orthorhombic TiMoGe4 [Cmmm, no. 65] / OFR2 / cell volume V (12 atoms) 183.4 Å³
cubic TiSiO4 [F-43m, no. 216] / SevenNet-0 (machine-learned potential) / cell volume V 501.3 Å³ / number of formula units Z 4